DFT results

TlAgTeO3 [Iba2] by r2SCAN+rVV10 → ΔE_hull 50 meV per atom, cohesion energy 3.61 eV/atom, mass per unit volume 7.78 g/cc, energy of formation including the spin-orbit interaction -0.808 eV/atom
layered LiCoO₂ [R3̄m, rhombohedral] by r2SCAN+U → ΔE_hull 0.0 meV per atom, mass per unit volume 5.10 g/cc [measured: density 5010 kg/m³ (298 K)]
NaAg₂CeBr₆ [R3, rhombohedral] by r2SCAN+U → ΔE_hull 22 meV per atom, mass per unit volume 4.68 g/cc
Rb₂Sn₂SbP [P3m1, trigonal] by r2SCAN+rVV10 → ΔE_hull 31 meV per atom, cohesion energy 2.90 eV/atom, mass per unit volume 4.50 g/cc, energy of formation including the spin-orbit interaction -0.405 eV/atom
K₂TlCuCl₄ [Cmcm, orthorhombic] by r2SCAN+rVV10 → ΔE_hull 48 meV per atom, cohesion energy 3.26 eV/atom, mass per unit volume 3.65 g/cc, energy of formation including the spin-orbit interaction -1.540 eV/atom
AuIr(SO₄)₂ [C2/m, monoclinic] by r²SCAN → ΔE_hull 68 meV per atom, cohesion energy 4.20 eV/atom, mass per unit volume 5.71 g/cc, energy of formation including the spin-orbit interaction -0.939 eV/atom
La₂PrNdO₄Se₃ [Amm2, orthorhombic] by r²SCAN (remark: 4f levels left out) → ΔE_hull 0.0 meV per atom, mass per unit volume 6.28 g/cc
Sr₂Ni₃Sn₂ [Pmma, orthorhombic] by r²SCAN → ΔE_hull 97 meV per atom, cohesion energy 3.80 eV/atom, mass per unit volume 6.18 g/cc, energy of formation including the spin-orbit interaction -0.358 eV/atom
GaGeS₃ [C2/m, monoclinic] by r2SCAN+rVV10 → ΔE_hull 103 meV per atom, cohesion energy 3.75 eV/atom, mass per unit volume 3.65 g/cc
SrMg5Bi4 [P-3m1] by r2SCAN+rVV10 → ΔE_hull 4 meV per atom, cohesion energy 2.65 eV/atom, mass per unit volume 5.86 g/cc, energy of formation including the spin-orbit interaction -0.501 eV/atom
Cu₂InO₄ [I4₁/a, tetragonal] by r²SCAN → ΔE_hull 2 meV per atom, cohesion energy 4.18 eV/atom, mass per unit volume 7.04 g/cc
CaHfTeO₆ [P3̄1c, trigonal] by r²SCAN → ΔE_hull 27 meV per atom, cohesion energy 5.63 eV/atom, mass per unit volume 6.01 g/cc, energy of formation including the spin-orbit interaction -2.540 eV/atom